tetragonal BaLa2CoO5 in P4/mbm was studied in PBE+U, where its total magnetic moment per formula unit equals 0.00 μB.
Within r²SCAN, PbCrO4 in I41/a is found to have a total magnetic moment per formula unit of 0.00 μB.
cubic MgAgSb in F-43m was studied in r2SCAN+rVV10, where its total magnetic moment per formula unit equals 0.00 μB.
monoclinic MnCdCu4Si2Se8 in Pm was studied in GGA-PBE (remark: another spin order may be lower), where its total magnetic moment per formula unit equals 5.00 μB.
Within r²SCAN, orthorhombic La2Hf3O9 in Pmc21 is found to have a total magnetic moment per formula unit of 0.00 μB.
Within r2SCANh, Hf8Sn7O28(CO4) in Fmmm is found to have a total magnetic moment per formula unit of 0.00 μB.
Within r2SCAN+U, tetragonal K2Tl2Ni3Cl10 in I4/mmm is found to have a total magnetic moment per formula unit of 0.00 μB.
Within r²SCAN, RbPdH3 in Pm-3m is found to have a total magnetic moment per formula unit of 0.00 μB.